DFT results

When the point defect $\mathrm{Ce_{Hf}}$ in Hf–O glass (33.3 at.% Hf and 66.7 at.% O) (site-mean value, Fermi energy at the valence band edge, chemical potentials from face-centered cubic cerium and hexagonal close-packed hafnium) is calculated with r2SCAN meta-GGA (remark: the same calculation in HSE06 failed its lab check; a learned potential made the glass), the defect formation energy E$_{f}$ in the +1 charge state is 0.76 eV, the defect formation energy E$_{f}$ in the 0 charge state is 0.97 eV and the defect formation energy E$_{f}$ in the -1 charge state is 3.80 eV.